* Sc3MgAg4 (P4/mmm): r²SCAN shear elastic modulus 32.7 GPa, modulus of elasticity in tension 86.7 GPa, Poisson's ratio σ 0.32, calculated density 6.28 g/cm^3, bulk modulus under hydrostatic loading 82.4 GPa, universal elastic anisotropy index 1.5
* antifluorite lithium oxide, r²SCAN-relaxed geometry: HISS theoretical bandgap energy 7.54 eV [experimental value: band gap 8.0 eV (single crystal)]
* HfAu2Zn (Fm-3m): MS0 volume 17.0 Å^3/atom
* C5H10N10O2 (P-1): HSE06 theoretical bandgap energy 4.58 eV
* Cs2SeF2Cl4 (I4/mmm): LDA volume 25.2 Å^3/atom
* Tl3CePu2Te6 (C2/m): r²SCAN+rVV10 E_above_hull 0.0 meV per atom, crystal binding energy relative to isolated atoms 3.93 eV/atom, calculated density 7.73 g/cm^3
* C6H7O2P (Pna21): r²SCAN+rVV10 shifted to the HSE06 gap refractive index extrapolated to infinite wavelength 1.76, clamped-ion dielectric permittivity ε(∞) 3.09, real refractive index (589 nm) 1.80, static electronic birefringence 0.210, birefringence Δn at 589 nm 0.238, Abbe number V_d 26
* Ti6RuFe (I4/mmm): HSE06 theoretical bandgap energy 0.00 eV
* Hf6In5Sb (Cmmm): r²SCAN optical reflectivity R at 450 nm 49 %, optical reflectivity R at 550 nm 52 %, optical reflectivity R at 633 nm 54 %, optical reflectivity R at 650 nm 54 %
* cubic NaH(100)/cubic InP(110) stack: r²SCAN+rVV10 with HSE06 band edges valence-band edge of NaH above that of InP -1.35 eV, conduction-band edge of NaH above that of InP 2.16 eV
* CaAg2SiS4 (I-42m): PBEsol min. optical phonon freq. at Γ (imag. as negative) 27.33 cm-1, mean electronic dielectric constant ε_∞ 6.091, zero-frequency electronic refractive index (directional average) 2.468, double refraction (n_e − n_o) -0.031
* Si2ClF5 (I4mm): PBEsol (remark: doubtful) min. optical phonon freq. at Γ (imag. as negative) -62.00 cm-1